DFT results

* Mg3Ba2F10 [C2/m], at T = 300 K: r2SCAN meta-GGA κL along a 1.8 W m⁻¹ K⁻¹, b-axis lattice thermal conductivity 1.8 W m⁻¹ K⁻¹, lattice thermal conductivity κl in the c direction 1.4 W m⁻¹ K⁻¹
* rhombohedral Al4C3, at T = 600 K: r2SCAN meta-GGA κL along a 13 W m⁻¹ K⁻¹, b-axis lattice thermal conductivity 13 W m⁻¹ K⁻¹, lattice thermal conductivity κl in the c direction 12 W m⁻¹ K⁻¹
* CsDyCdSe3 [Cmcm], at 300 K: r2SCAN+rVV10 κL along a 2.0 W m⁻¹ K⁻¹, b-axis lattice thermal conductivity 0.61 W m⁻¹ K⁻¹, lattice thermal conductivity κl in the c direction 1.4 W m⁻¹ K⁻¹
* AlSrSiH [P3m1], at T = 300 K: r2SCAN meta-GGA lattice contribution to the thermal conductivity 9.7 W m⁻¹ K⁻¹, isotopically pure lattice thermal conductivity 9.9 W m⁻¹ K⁻¹, polycrystalline lattice thermal conductivity (100 nm grain size) 6.1 W m⁻¹ K⁻¹, lattice thermal diffusivity αL 6.2 mm²/s, CV 1.57 MJ/(m³ K), heat-capacity-weighted anharmonic linewidth (% of frequency) 0.83
* WAlScO6 [P-31c], at T = 300 K: r2SCAN meta-GGA κL along a 6.5 W m⁻¹ K⁻¹, b-axis lattice thermal conductivity 6.5 W m⁻¹ K⁻¹, lattice thermal conductivity κl in the c direction 6.1 W m⁻¹ K⁻¹
* Sr2Mg17 [P63/mmc], at 300 K: r2SCAN meta-GGA (remark: metallic, and in good metals electrons carry most of the heat; the lattice part leaves out scattering by electrons, so may be too high) κL along a 1.8 W m⁻¹ K⁻¹, b-axis lattice thermal conductivity 1.8 W m⁻¹ K⁻¹, lattice thermal conductivity κl in the c direction 2.0 W m⁻¹ K⁻¹
* ZnS [P3m1], at T = 600 K: r2SCAN meta-GGA lattice contribution to the thermal conductivity 11 W m⁻¹ K⁻¹, isotopically pure lattice thermal conductivity 11 W m⁻¹ K⁻¹, polycrystalline lattice thermal conductivity (100 nm grain size) 5.6 W m⁻¹ K⁻¹, lattice thermal diffusivity αL 5.3 mm²/s, CV 2.06 MJ/(m³ K), heat-capacity-weighted anharmonic linewidth (% of frequency) 4.1
* GaPtCuO4 [Imma], at T = 300 K: r2SCAN meta-GGA κL along a 6.8 W m⁻¹ K⁻¹, b-axis lattice thermal conductivity 8.4 W m⁻¹ K⁻¹, lattice thermal conductivity κl in the c direction 6.6 W m⁻¹ K⁻¹
* CoGe [Pnma], at T = 300 K: r2SCAN meta-GGA lattice contribution to the thermal conductivity 16 W m⁻¹ K⁻¹, isotopically pure lattice thermal conductivity 17 W m⁻¹ K⁻¹, polycrystalline lattice thermal conductivity (100 nm grain size) 11 W m⁻¹ K⁻¹, lattice thermal diffusivity αL 5.6 mm²/s, CV 2.91 MJ/(m³ K), heat-capacity-weighted anharmonic linewidth (% of frequency) 0.52
* Ag3TaSe3S [R3m], at 300 K: r2SCAN+rVV10 κL along a 1.5 W m⁻¹ K⁻¹, b-axis lattice thermal conductivity 1.5 W m⁻¹ K⁻¹, lattice thermal conductivity κl in the c direction 1.9 W m⁻¹ K⁻¹
* Ca4TbO(BO3)3 [Cm], at 300 K: r2SCAN meta-GGA κL along a 1.4 W m⁻¹ K⁻¹, b-axis lattice thermal conductivity 1.3 W m⁻¹ K⁻¹, lattice thermal conductivity κl in the c direction 1.8 W m⁻¹ K⁻¹
* Y2CeK3Se6 [C2/m], at T = 300 K: r2SCAN+rVV10 κL along a 4.6 W m⁻¹ K⁻¹, b-axis lattice thermal conductivity 4.0 W m⁻¹ K⁻¹, lattice thermal conductivity κl in the c direction 2.3 W m⁻¹ K⁻¹
* Ba2NiB2O6 [C2/m], at T = 300 K: r2SCAN+U lattice contribution to the thermal conductivity 2.8 W m⁻¹ K⁻¹, isotopically pure lattice thermal conductivity 2.8 W m⁻¹ K⁻¹, polycrystalline lattice thermal conductivity (100 nm grain size) 2.4 W m⁻¹ K⁻¹, lattice thermal diffusivity αL 1.2 mm²/s, CV 2.34 MJ/(m³ K), heat-capacity-weighted anharmonic linewidth (% of frequency) 2.8
* CoPO4 [Pnma], at 300 K: r2SCAN+U lattice contribution to the thermal conductivity 6.8 W m⁻¹ K⁻¹, isotopically pure lattice thermal conductivity 6.8 W m⁻¹ K⁻¹, polycrystalline lattice thermal conductivity (100 nm grain size) 4.6 W m⁻¹ K⁻¹, lattice thermal diffusivity αL 2.7 mm²/s, CV 2.46 MJ/(m³ K), heat-capacity-weighted anharmonic linewidth (% of frequency) 2.0
* AlZnSbTe [R3m], at T = 600 K: r2SCAN+rVV10 lattice contribution to the thermal conductivity 7.1 W m⁻¹ K⁻¹, isotopically pure lattice thermal conductivity 7.1 W m⁻¹ K⁻¹, polycrystalline lattice thermal conductivity (100 nm grain size) 3.9 W m⁻¹ K⁻¹, lattice thermal diffusivity αL 5.0 mm²/s, CV 1.42 MJ/(m³ K), heat-capacity-weighted anharmonic linewidth (% of frequency) 2.0
* AuAsO2 [C2], at T = 300 K: r2SCAN+rVV10 κL along a 3.8 W m⁻¹ K⁻¹, b-axis lattice thermal conductivity 1.9 W m⁻¹ K⁻¹, lattice thermal conductivity κl in the c direction 1.4 W m⁻¹ K⁻¹
* Ga5MnLa3O14 [P321], at T = 300 K: r2SCAN+U lattice contribution to the thermal conductivity 1.5 W m⁻¹ K⁻¹, isotopically pure lattice thermal conductivity 1.5 W m⁻¹ K⁻¹, polycrystalline lattice thermal conductivity (100 nm grain size) 1.4 W m⁻¹ K⁻¹, lattice thermal diffusivity αL 0.62 mm²/s, CV 2.46 MJ/(m³ K), heat-capacity-weighted anharmonic linewidth (% of frequency) 4.6
* CrMn5O8 [C2/m], at T = 600 K: r2SCAN+U κL along a 5.5 W m⁻¹ K⁻¹, b-axis lattice thermal conductivity 6.5 W m⁻¹ K⁻¹, lattice thermal conductivity κl in the c direction 6.7 W m⁻¹ K⁻¹
* VLiCl4 [P-1], at T = 300 K: r2SCAN+U+rVV10 lattice contribution to the thermal conductivity 3.2 W m⁻¹ K⁻¹, isotopically pure lattice thermal conductivity 3.2 W m⁻¹ K⁻¹, polycrystalline lattice thermal conductivity (100 nm grain size) 2.7 W m⁻¹ K⁻¹, lattice thermal diffusivity αL 1.8 mm²/s, CV 1.81 MJ/(m³ K), heat-capacity-weighted anharmonic linewidth (% of frequency) 4.6
* Y2BaO4 [Pnma], at T = 600 K: r2SCAN meta-GGA lattice contribution to the thermal conductivity 2.8 W m⁻¹ K⁻¹, isotopically pure lattice thermal conductivity 2.8 W m⁻¹ K⁻¹, polycrystalline lattice thermal conductivity (100 nm grain size) 2.3 W m⁻¹ K⁻¹, lattice thermal diffusivity αL 1.1 mm²/s, CV 2.54 MJ/(m³ K), heat-capacity-weighted anharmonic linewidth (% of frequency) 4.8
* MgCrBO4 [Pnma], at 300 K: r2SCAN+U κL along a 12 W m⁻¹ K⁻¹, b-axis lattice thermal conductivity 26 W m⁻¹ K⁻¹, lattice thermal conductivity κl in the c direction 28 W m⁻¹ K⁻¹
* GaPSe4 [I-4], at 300 K: r2SCAN+rVV10 lattice contribution to the thermal conductivity 3.5 W m⁻¹ K⁻¹, isotopically pure lattice thermal conductivity 3.6 W m⁻¹ K⁻¹, polycrystalline lattice thermal conductivity (100 nm grain size) 2.3 W m⁻¹ K⁻¹, lattice thermal diffusivity αL 2.4 mm²/s, CV 1.47 MJ/(m³ K), heat-capacity-weighted anharmonic linewidth (% of frequency) 0.93
* MnSrP2O7 [P2_1/c], at T = 600 K: r2SCAN+U lattice contribution to the thermal conductivity 1.4 W m⁻¹ K⁻¹, isotopically pure lattice thermal conductivity 1.4 W m⁻¹ K⁻¹, polycrystalline lattice thermal conductivity (100 nm grain size) 1.3 W m⁻¹ K⁻¹, lattice thermal diffusivity αL 0.50 mm²/s, CV 2.73 MJ/(m³ K), heat-capacity-weighted anharmonic linewidth (% of frequency) 5.0
* Al4Ga2O9 [P-3c1], at T = 600 K: r2SCAN meta-GGA lattice contribution to the thermal conductivity 7.2 W m⁻¹ K⁻¹, isotopically pure lattice thermal conductivity 7.3 W m⁻¹ K⁻¹, polycrystalline lattice thermal conductivity (100 nm grain size) 5.4 W m⁻¹ K⁻¹, lattice thermal diffusivity αL 1.7 mm²/s, CV 4.17 MJ/(m³ K), heat-capacity-weighted anharmonic linewidth (% of frequency) 2.5